Computed values

crystal  space group  theory  remark  calculated energy gap [eV]
UFe2P2  P4/nmm  DFT (r2SCAN)  doubtful: the cell isn't fully relaxed  0.00